Ta4SiC2 (Cmcm), (130) surface by the study of adsorption in BEEF-vdW (on RPBE's structures) => BEEF-vdW uncertainty in the adsorption energy of CO 0.18 eV